Ba5GaRh2O11 (Pnma); r²SCAN; magnetisation 0.11 T
TiNb2Zn6 (P6/mmm); r²SCAN; magnetisation 0.009 T; spin polarisation at Fermi level -6 %
Ba6PdAu (P-31c); r²SCAN; magnetisation 0.012 T; spin polarisation at Fermi level 1 %
Rb2Mg3CdF12 (R-3m); r²SCAN; magnetisation 0.083 T
NiAl2ZrN4 (Pmn2_1); r²SCAN; magnetisation 0.00 T; lead of parallel spins over the best other order -69 meV per magnetic atom
Na3Sr2UO6 (C2/m); r²SCAN+U; magnetisation 0.064 T
Ca15NiIr4O24 (P2); r²SCAN+U; magnetisation 0.042 T; spin polarisation at Fermi level -100 %
Ba5ScTi4O15 (Cm); r²SCAN; magnetisation 0.034 T; spin polarisation at Fermi level -69 %
NiCrO4 (C2/m); r²SCAN+U; magnetisation 0.33 T
MgV4Se8 (C2/m); r²SCAN; magnetisation 0.26 T
Fe2Rh3Cu (P4/mmm); r²SCAN; magnetisation 1.39 T; spin polarisation at Fermi level -49 %
Ba8AgAu2 (C2/m); r²SCAN; magnetisation 0.008 T; spin polarisation at Fermi level 9 %
Zr11VO24 (P1); r²SCAN+U; magnetisation 0.028 T
Rb4NaCe3S8 (R-3m); r²SCAN+rVV10; magnetisation 0.026 T; spin polarisation at Fermi level 100 %
Sc2MnCo3 (P63/mmc); r²SCAN; magnetisation 0.86 T; spin polarisation at Fermi level -41 %
Mn2OF3 (Pnma); r²SCAN+U; magnetisation 1.43 T